Calculated properties

## Ag18In9Al8BO36 (P-3m1)
r2SCANh results
volume of the unit cell (Z = 1): 907.2 Å³

## Ta4Ru intermetallic (I4/m)
PET-MAD-S 1.6 (machine-learned potential) results
volume of the unit cell (Z = 2): 170.1 Å³

## U2ScSb3As2 (I4/mmm)
r2SCAN+rVV10 results
volume of the unit cell (Z = 2): 395.8 Å³

## K2Ce(PO4)2 (I41/amd)
optB88-vdW results
volume of the unit cell (Z = 4): 843.4 Å³

## KTl intermetallic (P63/mmc)
r2SCAN results
volume of the unit cell (Z = 4): 313.0 Å³
volume per atom: 39.12 Å³

## NiAs-type ScTe (P63/mmc)
vdW-DF3-opt2 results
volume of the unit cell (4 atoms): 100.2 Å³

## Ti3Fe8Al intermetallic (P3m1)
r2SCAN results
volume of the unit cell: 157.0 Å³
number of formula units Z: 1
volume per atom: 13.08 Å³

## BaPtBi3 intermetallic (Pmn21)
SevenNet-l3i5 (machine-learned potential) results
volume of the unit cell: 320.3 Å³
number of formula units Z: 2

## triclinic tungsten trioxide (P-1)
r2SCAN results
volume of the unit cell (32 atoms): 428.2 Å³

## VMoCo2Si2 (Pmn21)
PET-OMat-S (machine-learned potential) results
volume of the unit cell (12 atoms): 148.2 Å³

## SiCl3 (R-3)
r2SCAN+D3(BJ) results
volume of the unit cell (hexagonal axes, 24 atoms): 690.8 Å³

## MnRu3 (P63/mmc)
r2SCAN results
volume of the unit cell (8 atoms): 107.8 Å³

## BaRuSn3 intermetallic (I4mm)
r2SCAN results
volume of the unit cell (Z = 2): 269.1 Å³

## barium palladium oxide BaPdO3 (P63cm)
HSE06 results
volume of the unit cell (30 atoms): 451.5 Å³
volume per atom: 15.05 Å³

## potassium sodium oxide K2Na8O5 (I4/m)
r2SCAN results
volume of the unit cell: 462.0 Å³
number of formula units Z: 2
volume per atom: 15.40 Å³

## KGdGeSe4 (P21)
PBE results
volume of the unit cell: 430.8 Å³
number of formula units Z: 2

## tantalum pentoxide (Ta2O5) (Cm)
r2SCAN results
volume of the unit cell: 539.9 Å³
number of atoms in the cell: 42
volume per atom: 12.85 Å³

## Hf4PdGa (I422)
r2SCAN results
volume of the unit cell: 234.5 Å³
number of formula units Z: 2
volume per atom: 19.54 Å³

## titanium tantalum tungsten nitride Ti2TaWN2 (P4mm)
r2SCAN results
volume of the unit cell: 73.62 Å³
number of atoms in the cell: 6

## As4Se5 (P21/m)
r2SCAN+D3(BJ) results
volume of the unit cell: 501.8 Å³
number of atoms in the cell: 18
volume per atom: 27.88 Å³

## cadmium tin selenide CdSn3Se4 (R-3m)
PBEsol results
volume of the unit cell (hexagonal axes): 608.3 Å³
number of atoms in the cell: 24
volume per atom: 25.35 Å³

## TiSi26C27 (F-43m)
r2SCANh results
volume of the unit cell: 2242 Å³
number of formula units Z: 4
volume per atom: 10.38 Å³

## Ru3WO8 (Immm)
HISS results
volume of the unit cell: 253.6 Å³
number of formula units Z: 2

## MgCdSe2 (P-4m2)
r2SCANh results
volume of the unit cell: 109.8 Å³
number of atoms in the cell: 4
volume per atom: 27.44 Å³